When Bi2Se5Sr2 in P-3m1 is calculated with r2SCAN+rVV10, the frequency of the highest phonon mode is 212 cm⁻¹, the highest LO phonon frequency at Γ is 212 cm⁻¹, the average phonon frequency ⟨ω⟩ is 111 cm⁻¹, the Debye characteristic temperature from the first moment of the phonon spectrum is 212 K, the maximum phonon gap width Δω_max is 0 cm⁻¹ and the phonon zero-point energy E_ZP is 20.6 meV atom⁻¹.
We ran DFT (r2SCAN) on BHf3N2 in Immm (-1.5% equibiaxial strain in (001)) and found that its lowest q = 0 optical phonon frequency ν_opt (minus sign if imaginary) is 127.0 cm⁻¹.
When Ba5Ta2O9Cl2 in P63/mmc is calculated with DFT (r2SCAN), the hole effective mass m_h* in the (001) plane is 2.2 m0.
We ran HSE06 + SOC on mobile electrons in NbNi2ScSn2 in R3m and found that its Seebeck coefficient at 900 K and a carrier concentration of 1e+18 cm⁻³ is -191 μV K⁻¹, its Seebeck coefficient at 900 K and a carrier concentration of 1e+19 cm⁻³ is -319 μV K⁻¹, its Seebeck coefficient at 900 K and a carrier concentration of 1e+20 cm⁻³ is -308 μV K⁻¹ and its Seebeck coefficient at 900 K and a carrier concentration of 1e+21 cm⁻³ is -130 μV K⁻¹.